Formula  Symmetry  Theory  Cell volume (44 atoms) [Å³]  Volume per atom [Å³]
Y₂Co₅Si₄  Fmmm  r2SCAN  629.6  14.31